anorpiment (As2S3) by r2SCAN+rVV10 => total spin moment 0.00 μB/formula unit